Computed values

YHf2N3 (yttrium hafnium nitride) [P-3m1], (10-12) face
functional: r2SCAN meta-GGA
r²SCAN adsorption energy of H: -0.66 eV
r²SCAN adsorption energy of N: 0.25 eV
r2SCAN adsorption energy of H relative to that of N: -0.916 eV